DFT results

compound & space group & theory & result \\
\hline
Hf$_2$ZrTaW$_4$Si$_4$ & Amm2, No. 38 & PET-MAD-S 1.6 (machine-learned potential) & unit-cell volume 377.2 Å³; number of atoms in the cell 24 \\
W3Ir5 & Amm2 & optB86b-vdW & unit cell volume 235.9 Å³; number of atoms in the cell 16 \\
Ag$_4$Bi & C2/m, No. 12 & HSE06 & unit cell volume 201.6 Å³; number of atoms in the cell 10 \\
Zr$_2$ZnAs & Amm2, No. 38 & r2SCAN & volume of the conventional unit cell 148.8 Å³; number of formula units Z 2 \\
Ru$_5$Co & P$\bar{3}$m1, No. 164 & MACE-MPA-0 (machine-learned potential) & unit cell volume (12 atoms) 161.5 Å³ \\
Pd3Au3InSb & Pm & MACE-MPA-0 (machine-learned potential) & conventional cell volume (Z = 1) 143.9 Å³ \\
HfWO$_5$ & Pm, No. 6 & LDA & volume of the unit cell 174.1 Å³; number of formula units Z 2 \\
Pt$_2$GeSi & P2$_1$, No. 4 & PET-OMat-S (machine-learned potential) & cell volume 133.7 Å³; number of formula units Z 2; volume per atom 16.71 Å³ \\